According to r²SCAN, LaMgPO [R-3m, rhombohedral] has a density of 4.408 g/cm³, an avg. NN distance rNN of 2.447 Å, an a of 4.156 Å, a lattice parameter c of 31.77 Å and an average Mg-site bond length (4 nearest neighbors) of 2.554 Å.
At the r2SCAN+rVV10 level, the potassium barium telluride K2BaTe2 [P-3m1, trigonal] shows a density of 3.64 g/cm³, an energy above the convex hull of competing phases of 47 meV/atom and a cohesive energy (E_coh) of 3.34 eV per atom.
According to r2SCAN+rVV10, amorphous Hf25Si6.1Al2.7O66.2 (remark: a learned potential made the glass) has a density of 7.461 g/cm³, a Young's modulus of elasticity of 125.599 GPa, an average cation CN of 5.701, an average bond length of 2.018 Å and a formation energy of -3.525 eV per atom.
At the r2SCAN+rVV10 level, amorphous Hf21.3Ta6.8Si4.2O67.8 (remark: a learned potential made the glass) shows a density of 7.976 g/cm³, a Young's modulus of elasticity of 117.460 GPa, an average cation CN of 5.859, an average bond length of 2.037 Å and a formation energy of -3.444 eV per atom.
According to r²SCAN, intermetallic Y3Ir2Zn [P4/mmm, tetragonal] has a density of 9.556 g/cm³, an avg. NN distance rNN of 2.973 Å, an a of 3.441 Å, a lattice parameter c of 10.52 Å and an average Zn-site bond length (14 nearest neighbors) of 3.240 Å.
According to r2SCAN+rVV10, Cu2CSe3 [Cmc21, orthorhombic] has a density of 5.70 g/cm³, an energy above the convex hull of competing phases of 57 meV/atom, a cohesive energy (E_coh) of 4.09 eV per atom and a N(EF) of 0.43 per eV per atom.
At the r2SCAN+U level, the strontium copper nickel oxide Sr16CuNi15O48 [P-1, triclinic] shows a density of 5.40 g/cm³ and an energy above the convex hull of competing phases of 22 meV/atom.
At the r²SCAN level, the lanthanum zirconium nitride La4ZrN4 [P-3m1, trigonal] shows a density of 6.88 g/cm³, an energy above the convex hull of competing phases of 54 meV/atom, a cohesive energy (E_coh) of 5.93 eV per atom and a N(EF) of 0.40 per eV per atom.
According to r2SCAN+D4, P4S10 [Cc] has a density of 1.79 g/cm³ and an energy above the convex hull of competing phases of 25 meV/atom. In experiments on P4S10 (P4S10, P-1), the density is 2.09 g/cm³.
At the r²SCAN level, the scandium gallium arsenide Sc2GaAs [Cmcm, orthorhombic] shows a density of 4.78 g/cm³, an energy above the convex hull of competing phases of 8 meV/atom, a cohesive energy (E_coh) of 4.57 eV per atom and a N(EF) of 0.43 per eV per atom.
At the r2SCAN+U level, the silver iron fluoride AgFeF5 [C2/c, monoclinic] shows a density of 4.26 g/cm³.
According to r2SCAN+U, the strontium chromium oxide Sr4Cr3O9 [P1, triclinic] has a density of 5.16 g/cm³.
At the r²SCAN level, the titanium antimonide Ti5Sb3 [Pnma, orthorhombic] shows a density of 6.56 g/cm³.
According to r2SCAN+rVV10, amorphous Si19.1La8.7Ti7O65.2 (remark: a learned potential made the glass) has a density of 3.70 g/cm³.
According to r2SCAN+rVV10, amorphous Hf26.7Al8O65.3 (remark: a learned potential made the glass) has a density of 8.33 g/cm³.
At the r2SCAN+rVV10 level, In3BrF2 [Pn-3m] shows a density of 3.86 g/cm³ and a cohesive energy (E_coh) of 3.22 eV per atom.